First-principles data

- C54 titanium disilicide in Fddd, no. 70, molybdenum substitutional on silicon (Mo_{Si}), substitution level 1/24: GGA-PBEsol DOS within ~0.4 eV of EF 0.424 states/eV per atom
- RhMgLaGe2 in I-4m2, no. 119: r²SCAN calculated electronic band gap 0.00 eV
- Pd2YbGe2 in I4/mmm, no. 139: r²SCAN Fermi-level density of states g(EF) in the presence of SOC 1.36 per eV per atom
- Ag2PtLa3 in Cmmm, no. 65: r²SCAN 4d-projected electron count per Ag site in the occupied bands 9.7, band center ε_4d − EF of occupied Ag states -5.11 eV
- Zn4RbAs3 in P4/mmm, no. 123: r²SCAN total magnetic moment per atom 0.00 μB/atom
- ordered Sn0.5Ge1.5Pb3 in Imm2, no. 44: GGA-PBEsol E_f 0.27 eV/atom
- Ga2Ni4ScY in P-6m2, no. 187: r²SCAN+rVV10 DOS within ~0.2 eV of EF 0.614 states/eV per atom
- V2TiSiC4 in P3m1, no. 156: GGA-PBEsol E_f 0.03 eV/atom
- Ca3VI8 in R-3m: r²SCAN+U+rVV10 electron effective mass 2.40 m₀
- SnNiSe4 in Imma, no. 74: r²SCAN Fermi-level density of states g(EF) in the presence of SOC 0.24 per eV per atom
- AlIrRh2 in I4/mmm, no. 139: r²SCAN optical dielectric constant (real part, 633 nm) -1.7, ε″(633 nm) 37
- Al2In2Sr in I4/mmm, no. 139: r²SCAN unscreened free-electron (Drude) plasma energy 4.44 eV, lowest of the three principal unscreened plasma energies 2.67 eV, lowest volume plasmon energy Ep 11.62 eV, solar absorptance αs (opaque) 37 %, visible light transmittance of a 10 nm film 14 %, width of the hyperbolic region 0.24 eV
- Te2O5 in P21: r²SCAN band-gap shift per unit pressure 69.1 meV/GPa, calculated change in band gap per unit volumetric strain -2.94 eV, B 42.5 GPa
- CoFe3As8 in P2/m, no. 10: r²SCAN Fermi-level DOS projected onto Fe 3d orbitals (per eV per Fe atom) 0.22, Fermi-level DOS projected onto Co 3d orbitals (per eV per Co atom) 0.13, Fermi-level DOS projected onto As 4s orbitals (per eV per As atom) 0.009, Fermi-level DOS projected onto As 4p orbitals (per eV per As atom) 0.072
- rock-salt GaP in Fm-3m: r²SCAN+SOC DOS within ~0.4 eV of EF 0.448 states/eV per atom
- SnAlAu in P4/nmm, no. 129: r²SCAN Fermi-level DOS projected onto Au 5d orbitals (per eV per Au atom) 0.089, Fermi-level DOS projected onto Al 3p orbitals (per eV per Al atom) 0.22, Fermi-level DOS projected onto Sn 5s orbitals (per eV per Sn atom) 0.11, Fermi-level DOS projected onto Sn 5p orbitals (per eV per Sn atom) 0.36